## ordered Hf₀.₅Zr₀.₅O₂ (Pc, monoclinic), complex of Al substituting for Hf and Al substituting for Hf, an ordered alloy
PBE0 results
remark: the host may rearrange around Al_Hf–Al_Hf(0)
binding energy (positive if they attract) (Al_Hf(0) + Al_Hf(0) → Al_Hf–Al_Hf(0)): 1.45 eV

## monoclinic HfO2 (P21/c), C on O's site next to Nb on Hf's site
PBE0 results
remark: C_O–Nb_Hf(+5) may not be converged
binding energy (positive if they attract) (C_O(+4) + Nb_Hf(+1) → C_O–Nb_Hf(+5)): -0.70 eV